Simulation summary

[DFT-r2SCAN] tetragonal YScIn2N4 (space group P4mm): unit cell volume (Z = 1) = 103.5 Å³, volume per atom = 12.93 Å³
[vdW-DF2] trigonal InAl2N2As (space group P3m1): volume of the unit cell (Z = 2) = 204.7 Å³
[DFT-HSE06] orpiment (arsenic(III) sulfide): volume of the conventional unit cell = 577.6 Å³, number of atoms in the cell = 20
[optPBE-vdW] tetragonal Pt8Ag (space group I4/mmm): unit cell volume = 292.3 Å³, number of formula units Z = 2
[DFT-r2SCAN] hexagonal Zr9In4C6 (space group P63/mmc): volume of the conventional unit cell = 654.0 Å³, number of atoms in the cell = 38
[PET-OMat-S (machine-learned potential)] tetragonal Cu2AlGaS4 (space group I-4): unit cell volume = 302.5 Å³, number of atoms in the cell = 16
[r2SCAN+rVV10] monoclinic TlCrSnS4 (space group Pm): volume of the unit cell = 169.5 Å³, number of atoms in the cell = 7
[BEEF-vdW] Pd3NiSn2Sb6 (space group R-3): conventional cell volume (hexagonal axes, 36 atoms) = 853.5 Å³
[DFT-r2SCAN] VMoP2 (space group Imm2): volume of the unit cell (8 atoms) = 110.6 Å³, volume per atom = 13.82 Å³
[SevenNet-0 (machine-learned potential)] tetragonal Sr2HfNbO6 (space group P4/mmm): conventional cell volume = 139.7 Å³, number of formula units Z = 1
[DFT-r2SCAN] tetragonal Pd3Ag (space group I4/mmm): unit cell volume = 247.2 Å³, number of formula units Z = 4
[r2SCAN+U] rhombohedral IrVF6 (space group R-3): unit cell volume (hexagonal axes) = 293.3 Å³, number of formula units Z = 3, volume per atom = 12.22 Å³
[DFT-PBEsol] tetragonal BaPbF2Br2 (space group P4mm): unit cell volume (Z = 1) = 137.7 Å³
[PBE+D3(BJ)] monoclinic GaTaTe4 (space group P2/m): unit cell volume (6 atoms) = 163.0 Å³
[DFT-PBE] cubic LiCNi3 (space group Pm-3m): volume of the conventional unit cell (5 atoms) = 53.08 Å³
[r2SCAN+rVV10] triclinic C8H11BF4N6O2 (space group P-1): unit cell volume = 568.3 Å³, number of formula units Z = 2, volume per atom = 8.880 Å³
[DFT-r2SCAN] orthorhombic BaTe2O7 (space group Imma): unit cell volume = 579.2 Å³, number of formula units Z = 4
[DFT-r2SCAN] orthorhombic TaW2Mo (space group Immm): unit cell volume (8 atoms) = 130.0 Å³
[DFT-r2SCAN] orthorhombic Fe5CoAl2 (space group Pbam): unit cell volume (Z = 2) = 192.9 Å³
[r2SCAN+rVV10] rhombohedral Ti5Sn2N3 (space group R-3m): unit-cell volume (hexagonal axes, 30 atoms) = 395.7 Å³
[rev-vdW-DF2] monoclinic mercurous oxide (Hg2O) (space group C2/c): volume of the conventional unit cell = 236.6 Å³, number of formula units Z = 4
[r2SCAN+U] monoclinic lithium cuprate (Li2CuO2) (space group C2/m): cell volume V = 90.90 Å³, number of atoms in the cell = 10
[DFT (LDA)] orthorhombic HfNb5 (space group Cmmm): cell volume (Z = 2) = 214.1 Å³
[RPBE] tetragonal KMgSb (space group P4/nmm): unit cell volume = 205.0 Å³, number of formula units Z = 2, volume per atom = 34.16 Å³
[DFT-r2SCAN] rhombohedral NaTlI2 (space group R3m): unit cell volume (hexagonal axes) = 472.7 Å³, number of atoms in the cell = 12
[DFT-r2SCAN] orthorhombic ScAlN2 (space group Pna21): volume of the conventional unit cell = 193.6 Å³, number of formula units Z = 4, volume per atom = 12.10 Å³
[DFT (LDA)] PbO2 (space group I41/amd): cell volume V (12 atoms) = 186.0 Å³, volume per atom = 15.50 Å³
[PET-OMat-S (machine-learned potential)] cubic MgSc2Ag (space group Fm-3m): unit cell volume = 343.4 Å³, number of formula units Z = 4, volume per atom = 21.46 Å³
[DFT-r2SCAN] Ni (space group Fm-3m): volume of the conventional unit cell (4 atoms) = 42.16 Å³
[PET-MAD-S 1.6 (machine-learned potential)] monoclinic CsRb3Ba4I12 (space group Pm): unit cell volume = 960.1 Å³, number of atoms in the cell = 20, volume per atom = 48.01 Å³
[HSEsol] Be2SeS (space group Pna21): volume of the conventional unit cell = 246.1 Å³, number of formula units Z = 4
[DFT-r2SCAN] double perovskite Ca2ScSbO6: conventional cell volume = 243.6 Å³, number of atoms in the cell = 20